DFT results

[PBEsol] monoclinic Ba₂YAg₅S₆ (C2/m), -0.5% biaxial strain in the (010) plane: calculated Eg^dir = 1.337 eV
[PBEsol] B2S2O9 (C2): calculated Eg^dir = 7.087 eV
[HSE06+D3(BJ)] orthorhombic C₂H₆S₂ (P2₁2₁2₁), +4.5% shear strain between [100] and [010]: calculated Eg^dir = 5.443 eV, harmonic mean of the directional hole effective masses = 3.674 mₑ, energy difference ΔE with respect to the unstrained lattice = 0.329 meV atom⁻¹, τ_shear = 0.209 GPa
[SOGGA] cubic Cs₂RbBiF₆ (Fm-3m): calculated Eg^dir = 4.804 eV